Calculations on negative charge carriers (e⁻) in Bi₂O₆S (C2/c, monoclinic) with r2SCAN + SOC yield a Seebeck coefficient at 300 K and a carrier concentration of 1e+18 cm⁻³ of -524 μV/K, a Seebeck coefficient at 300 K and a carrier concentration of 1e+19 cm⁻³ of -328 μV/K, a Seebeck coefficient at 300 K and a carrier concentration of 1e+20 cm⁻³ of -151 μV/K and a Seebeck coefficient at 300 K and a carrier concentration of 1e+21 cm⁻³ of -59 μV/K.

With r2SCAN + SOC, we obtain for free holes in AgLaF₄ (P4/mmm, tetragonal) (remark: The holes are so heavy that they may hop rather than move in bands, which the calculation assumes) a Seebeck coefficient at 300 K and a carrier concentration of 1e+18 cm⁻³ of 813 μV/K, a Seebeck coefficient at 300 K and a carrier concentration of 1e+19 cm⁻³ of 615 μV/K, a Seebeck coefficient at 300 K and a carrier concentration of 1e+20 cm⁻³ of 417 μV/K and a Seebeck coefficient at 300 K and a carrier concentration of 1e+21 cm⁻³ of 223 μV/K.